According to r2SCAN+rVV10, Ge4SiS6 [Cc] has an exfoliation energy E_exf with the layer frozen at its bulk geometry of 19.2 meV/Å², a d_interlayer (bulk) of 6.43 Å and a min. interlayer contact length of 3.14 Å.

At the r2SCAN+rVV10 level, orthorhombic KAl₂(PO₄)₂F·4H₂O [Pba2] shows an exfoliation energy E_exf with the layer frozen at its bulk geometry of 247.3 meV/Å², a d_interlayer (bulk) of 5.47 Å and a min. interlayer contact length of 1.71 Å.